DFT results

* AgBSe2 (C2): HSE06, on the structure from r2SCAN+rVV10 electronic permittivity in HSE06 7.55
* FeON (I4/mmm): r2SCAN bulk modulus 157 GPa
* KNa2Au3C6 (C2/m): HSE06 computed band gap 2.35 eV
* AgSc5S8 (F-43m): r2SCAN (remark: signs depend on the cell's orientation) electrons' part of the Pockels coefficient (r41) -1.38 pm/V
* AuZnAs (P63mc): PET-OMat-S (machine-learned potential) elastic constant C44 15.53 GPa, Poisson's ratio (Hill average) 0.422, longitudinal speed of sound in a polycrystal 3.040 km/s, transverse speed of sound in a polycrystal 1.114 km/s, elastic Debye temperature 135.8 K
* Y6P3SeS2 (C2/m): r2SCAN absorption of a small sphere in water (400 to 700 nm) 8.6 μm²/μm³, absorption of a small sphere in water (700 to 1350 nm) 31 μm²/μm³
* Nb3Mn3Ge2Si (P-62m): r2SCAN energy of formation -0.49 eV per atom
* Mg2In3Sn3 (Pmmm): r2SCAN mean Bader charge (Mg) 1.45 e, mean Bader charge (In) -0.22 e, mean Bader charge (Sn) -0.75 e
* HfTiAu2 (P4mm): HSE12 density of states within about 0.2 eV of the Fermi level 0.364 states/eV per atom, mean Fermi velocity 6.066 10⁵ m/s
* KSb4F13 (I4/m), n-type carriers: r2SCAN with spin–orbit coupling Seebeck coefficient at 900 K (doping 1e+18 per cm³) -745 μV/K, Seebeck coefficient at 900 K (doping 1e+19 per cm³) -547 μV/K, Seebeck coefficient at 900 K (doping 1e+20 per cm³) -349 μV/K, Seebeck coefficient at 900 K (doping 1e+21 per cm³) -154 μV/K
* DyAu2Al2 (P4/nmm), (100) surface, 4.3 Å film: PBEsol net moment 0.91 μB per atom
* AgCd2GaSe4 (Cm): r2SCAN+rVV10 net moment 0.00 μB per atom
* Ho4IrIn (F-43m): r2SCAN permittivity at 633 nm (ε1) 1.9, permittivity at 633 nm (ε2) 14
* Na3AgNp3S8 (R-3m): r2SCAN sizes of spin moments (with spin-orbit coupling, Np) 2.77 μB
* SrLa2O4 (Cmcm), Ba atom occupying a La lattice site (BaLa), 25% Ba: TASK net spin moment of the cell 1.004 μB
* Fr3K(SeO3)2 (P-3m1): r2SCAN field gradient Vzz (K) -0.039 ×10²¹ V/m², field gradient's asymmetry (K) 0.00, quadrupole coupling size (K) 0.057 MHz, highest NQR line (K) 0.029 MHz, field gradient Vzz (Se) -32.1 ×10²¹ V/m², field gradient's asymmetry (Se) 0.00